{"compound": "AlGa₃P₃Sb", "space_group": "R3m", "method": "PET-OMat-S (machine-learned potential)", "elastic constant C44 [GPa]": 34.99, "isotropic Poisson ratio (VRH)": 0.251, "hardness (Vickers, empirical estimate) [GPa]": 5.885, "isotropic aggregate V_P [km s⁻¹]": 5.356, "isotropic aggregate V_S [km s⁻¹]": 3.089, "Debye temperature (elastic) [K]": 359.5}
{"compound": "GaPdTiLi", "space_group": "F4̄3m", "method": "PBEsol", "elastic constant C44 [GPa]": 113.2, "isotropic Poisson ratio (VRH)": 0.275, "isotropic aggregate V_P [km s⁻¹]": 5.680, "isotropic aggregate V_S [km s⁻¹]": 3.164, "Debye temperature (elastic) [K]": 436.5}
{"compound": "SnCa₂Se₃", "space_group": "P3̄m1", "method": "MACE-MPA-0 (machine-learned potential)", "elastic constant C44 [GPa]": 35.92, "isotropic Poisson ratio (VRH)": 0.253, "isotropic aggregate V_P [km s⁻¹]": 4.399, "isotropic aggregate V_S [km s⁻¹]": 2.530, "Debye temperature (elastic) [K]": 277.5}
{"compound": "YMnNiGe2", "space_group": "I-4m2", "method": "PET-OMat-S (machine-learned potential)", "elastic constant C44 [GPa]": 56.85, "isotropic Poisson ratio (VRH)": 0.283, "isotropic aggregate V_P [km s⁻¹]": 4.731, "isotropic aggregate V_S [km s⁻¹]": 2.602, "Debye temperature (elastic) [K]": 336.8}